Simulation summary

Q: What does DD-RSH-CAM give for In3AlAs4 in P3m1?
A: The computed min. direct gap is 0.856 eV.